Simulation summary

At the DFT (r2SCAN) level, a-Ti55N19Zr14Y12 (remark: a learned potential made the glass; some cells are partly ordered; not converged) shows a thermopower at 300 K of 1.3 μV/K.
According to r²SCAN+U+rVV10, Rb3Hg2NiCl9 (#164) has a sizes of spin moments (with spin-orbit coupling, Ni) of 1.64 μB.
At the DFT (r2SCAN) level, VFeAl4 (#123) shows a shear modulus of 90 GPa and a Young's modulus of 214 GPa.
According to DFT (r2SCAN), Ba2AuAl6Si4 (R-3m) has an electrons per atom (filled shells, Ba 5p) of 5.9, a band centre from the Fermi level (filled shells, Ba 5p) of -13.71 eV, an electrons per atom (filled shells, Au 5d) of 9.5, a band centre from the Fermi level (filled shells, Au 5d) of -6.32 eV, an electrons per atom (filled shells, Al 3p) of 2.1 and a band centre from the Fermi level (filled shells, Al 3p) of -4.05 eV.
At the DFT (r2SCAN) level, Hf5ZrRu6 (#65) shows a mean Bader basin volume (Hf) of 12.9 Å³, a mean Bader basin volume (Zr) of 12.7 Å³ and a mean Bader basin volume (Ru) of 21.0 Å³.
According to r²SCAN+U, BaSrPbMn2Al9O20 (P1) has a net moment of 0.00 μB/atom.
According to DFT (r2SCAN), Eu5Rh2 (#15) (remark: metallic, and in good metals electrons carry most of the heat) has a bulk over shear modulus of 2.22, a longitudinal sound speed of 2.69 km/s, a transverse sound speed of 1.43 km/s, a mean sound speed of 1.59 km/s, a Debye temperature of 154 K and a minimum lattice thermal conductivity of 0.32 W/(m K).
According to hybrid DFT (HSE06), Mg4Nb2O9 (#165) has a calculated band gap of 5.27 eV.
At the r²SCAN+rVV10 level, Li(NH3)2Br (#15) shows an energy of formation of -0.66 eV/atom.
At the DFT (r2SCAN) level, Sc5Ir4Al (P4/mmm) shows a net moment of 0.01 μB/atom.
According to r²SCAN+rVV10, Ag(O2)F (#63) has a hole mass (along c) of 2.7 m_e, a hole mass (along a) of 4.5 m_e and a hole mass (along b) of 25 m_e.
At the DFT (r2SCAN) level, K2Zn2O3 (P21/c) shows a density of 4.12 g/cm³, an energy above competing phases of 1 meV/atom and a cohesive energy of 3.43 eV/atom.